Crystal & Space group & Method & Enthalpy of formation [eV atom⁻¹] \\
\hline
Be1 Ca1 F4 & P6_222 & r2SCAN & -3.86 \\